compound	symmetry	theory	result
Ca$_{2}$Mg$_{3}$Rh	R$\bar{3}$m	DFT-r2SCAN	interband ε2 (0.5 eV) 57; interband ε2 (0.75 eV) 55; interband ε2 (1 eV) 41; interband ε2 (1.25 eV) 27; interband ε2 (1.5 eV) 21; interband ε2 (2 eV) 15
La$_{2}$CuAu	Pmc2$_{1}$	DFT-r2SCAN	interband ε2 (0.5 eV) 71; interband ε2 (0.75 eV) 62; interband ε2 (1 eV) 48; interband ε2 (1.25 eV) 38; interband ε2 (1.5 eV) 26; interband ε2 (2 eV) 13
CaAg$_{3}$In$_{2}$	C2/m	DFT-r2SCAN	interband ε2 (3 eV) 9.3; interband ε2 (5 eV) 3.9
TiPdAuZn	F-43m	DFT-r2SCAN	interband ε2 (3 eV) 14; interband ε2 (5 eV) 6.9
ScMgGa$_{3}$	Cmcm	DFT-r2SCAN	interband ε2 (3 eV) 22; interband ε2 (5 eV) 6.7
W$_{2}$RhPt	Cmmm	DFT-r2SCAN	interband ε2 (3 eV) 24; interband ε2 (5 eV) 14
AgAl	P$\bar{6}$m2	DFT-r2SCAN	interband ε2 (0.5 eV) 32; interband ε2 (0.75 eV) 31; interband ε2 (1 eV) 46; interband ε2 (1.25 eV) 44; interband ε2 (1.5 eV) 42; interband ε2 (2 eV) 36
La$_{5}$Sn$_{11}$	Immm	DFT-r2SCAN	interband ε2 (3 eV) 12; interband ε2 (5 eV) 7.8
Y$_{2}$As	Pnma	r2SCAN+rVV10	interband ε2 (0.5 eV) 28; interband ε2 (0.75 eV) 25; interband ε2 (1 eV) 28; interband ε2 (1.25 eV) 20; interband ε2 (1.5 eV) 13; interband ε2 (2 eV) 11
Y2PtCuGa4	Amm2	DFT-r2SCAN	interband ε2 (3 eV) 15; interband ε2 (5 eV) 9.8
Dy$_{2}$Ni$_{3}$B$_{6}$	Cmmm	DFT-r2SCAN	interband ε2 (3 eV) 12; interband ε2 (5 eV) 6.2
Zr5Si2Te2	Cmce	DFT-r2SCAN	interband ε2 (0.5 eV) 82; interband ε2 (0.75 eV) 51; interband ε2 (1 eV) 36; interband ε2 (1.25 eV) 31; interband ε2 (1.5 eV) 24; interband ε2 (2 eV) 16
Sc$_{5}$CAs$_{2}$	Pbam	DFT-r2SCAN	interband ε2 (3 eV) 12; interband ε2 (5 eV) 8.7
Ta$_{3}$BC$_{2}$	I4/mmm	DFT-r2SCAN	interband ε2 (3 eV) 9.4; interband ε2 (5 eV) 14
Sc3Ag9Zn2	Immm	DFT-r2SCAN	interband ε2 (0.5 eV) 105; interband ε2 (0.75 eV) 60; interband ε2 (1 eV) 37; interband ε2 (1.25 eV) 26; interband ε2 (1.5 eV) 16; interband ε2 (2 eV) 10
Ti$_{6}$SnBi	Pm$\bar{3}$	DFT-r2SCAN	interband ε2 (3 eV) 13; interband ε2 (5 eV) 7.8